First-principles data

With r2SCAN, we obtain for Zr2Co2In [P4/mbm] a ΔE for the lowest-energy site swap of two unlike atoms of 1.79 eV. With r2SCAN+rVV10, we obtain for Ag2RhCl6 [R-3] a ΔEf of -0.75 eV atom⁻¹. Calculations on Ca3Cu3Ag [C2/m] with r2SCAN yield a Vzz(Ag) of -2.88 ×10²¹ V/m² and a quadrupole asymmetry parameter for silver of 0.99. Calculations on TaWCo6 [Pmm2] with PBEsol yield an average volume per atom of 11.4 Å3/atom. With r2SCAN+rVV10 with HSE06 band edges, we obtain for the rhombohedral LiNbO3 (11-20)/Ruddlesden-Popper Ba2ZrS4 (101) heterojunction a valence-band edge of LiNbO3 above that of Ba2ZrS4 of -2.60 eV and a conduction-band edge of LiNbO3 above that of Ba2ZrS4 of 1.07 eV. Calculations on SeOF2 [P1] with DD-r2SCANH yield a calculated Eg (direct) of 7.470 eV. Calculations on the chalcopyrite MgGeP2 (001)/tetragonal InGaAs2 (001) [zincblende (100)] heterojunction with r2SCAN+rVV10 with dielectric-dependent hybrid r2SCAN band edges (remark: not checked against measurements) yield a valence-band edge of MgGeP2 above that of InGaAs2 of -0.82 eV and a conduction-band edge of MgGeP2 above that of InGaAs2 of 0.85 eV. Calculations on Pnma GeSe(001) on Cc Cu2GeSe3(010) with r2SCAN+rVV10 with HSE06 band edges yield a valence-band edge of GeSe above that of Cu2GeSe3 of 0.52 eV and a conduction-band edge of GeSe above that of Cu2GeSe3 of 1.36 eV.